- RbSrMoF6 (space group Imma): r²SCAN+U shifted to the HSE06 gap a-axis refractive index at 589 nm 1.50, n_b(589 nm) 1.52, c-axis refractive index at 589 nm 1.52
- SbTeCl (space group P63mc): r²SCAN shifted to the HSE06 gap + SOC n_⊥c (λ = 589 nm) 4.30, c-axis refractive index at 589 nm 3.39
- orthorhombic Li3FeF6: r²SCAN+U shifted to the HSE06 gap a-axis refractive index at 589 nm 1.46, n_b(589 nm) 1.48, c-axis refractive index at 589 nm 1.49
- RaPbI4 (space group C2/m): r²SCAN+rVV10 shifted to the HSE06 gap principal refractive index at 589 nm (22° from a) 2.18, refractive index at 589 nm at 10° to the c axis 2.24, n_b(589 nm) 2.28